- AlSr₂SbTe₅ (Cmc2₁), at 300 K: r2SCAN+rVV10 lattice thermal conductivity 0.94 W/(m K), isotopically pure lattice thermal conductivity 0.94 W/(m K), lattice thermal conductivity in 100 nm grains 0.80 W/(m K), lattice thermal diffusivity 0.77 mm²/s, isochoric heat capacity 1.21 MJ/(m³ K), heat capacity weighted anharmonic linewidth percent of frequency 2.3